Within r²SCAN, interstitial H in Mn4Ni15Ga in P4/mmm is found to have a binding energy of an extra hydrogen atom to the host lattice of 0.15 eV, a ΔV_rel(H_i) of 2.2 Å3, a total magnetic moment of the cell with one extra H atom relative to the pristine cell of -0.40 μ_B and a drop in the cell's total magnetization with one H atom added of 0.40 μ_B.